Crystal  Space group  System  Functional  Result
MgZn5Te6  P3m1  +1.6% biaxial strain in the (10-10) plane  PET-OMat-S (machine-learned potential)  energy relative to the unstrained cell 3.402 meV/atom; mean in-plane stress, positive in tension 1.139 GPa
AcKSe2  R-3m  -2% biaxial strain in the (0001) plane  PBEsol  energy relative to the unstrained cell 5.994 meV/atom; mean in-plane stress, positive in tension -1.459 GPa
BaLaTe2  R-3m  biaxial ε∥ = -1%, (0001) plane  SevenNet-0 (machine-learned potential)  energy relative to the unstrained cell 0.927 meV/atom; mean in-plane stress, positive in tension -0.380 GPa
La3AuS6  P-1  -1.2% biaxial strain in the (001) plane  PET-OMat-S (machine-learned potential)  energy relative to the unstrained cell 2.211 meV/atom; mean in-plane stress, positive in tension -1.129 GPa
AcCuOTe  P4/nmm  biaxial ε∥ = +1%, (001) plane  r²SCAN  energy relative to the unstrained cell 1.614 meV/atom; mean in-plane stress, positive in tension 1.170 GPa
In2W3O12  Pbcn  +3% biaxial strain in the (001) plane, other dimensions held  PBEsol  energy relative to the unstrained cell 9.598 meV/atom; mean in-plane stress, positive in tension 2.955 GPa
As2Nb3P2Ta  Cm  biaxial ε∥ = +2.25%, (001) plane  r²SCAN  energy relative to the unstrained cell 15.18 meV/atom; mean in-plane stress, positive in tension 6.514 GPa
CdI2-type S2Si  P-3m1  shear strain of +2.4% between the [11-20] and [0001] directions  optB88-vdW  energy relative to the unstrained cell 0.364 meV/atom; shear stress 0.253 GPa
AuBa2N  Cmcm  biaxial ε∥ = -2%, (001) plane  MACE-MPA-0 (machine-learned potential)  energy relative to the unstrained cell 5.015 meV/atom; mean in-plane stress, positive in tension -1.448 GPa
Co5Pd4Ni  P3m1  -1% uniaxial strain along [1-100]  EAM (force field)  energy relative to the unstrained cell 0.643 meV/atom; uniaxial stress, positive in tension -1.609 GPa